Computed values

Sr-Al compound Sr₈Al₇ (space group P2₁3), Zn interstitial defect | DFT (r2SCAN) | binding energy of one added Zn atom: 0.17 eV | voltage for one added Zn atom: 0.09 V | volume that one added Zn atom takes up: -2.3 Å³ | change of the cell's net moment with one Zn atom added: -1.39 μB